Computed values

At the r2SCAN level, LiPuO4 [P21/c] shows an effective mass of holes in the b direction of 4.1 m0, a mh at 9° to the (001) plane normal of 4.6 m0 and an effective hole mass along a direction 9° from the a axis of 11 m0.
According to r²SCAN+rVV10, Ba2GeTe2S2 [P21/m] has an effective mass of holes in the b direction of 0.31 m0, a hole effective mass at 4° from the c axis of 1.1 m0 and a hole mass 4° off the bc-plane normal of 1.5 m0.
According to r²SCAN+rVV10, AgBSe2 [C2/c] has a hole mass 17° off the bc-plane normal of 0.38 m0, a hole effective mass at 17° from the c axis of 0.64 m0 and an effective mass of holes in the b direction of 1.7 m0.
According to r2SCAN, Sr2LuOsO6 [P21/c] has an effective mass of holes in the b direction of 2.0 m0 and an effective mass of holes in the a direction of 2.3 m0.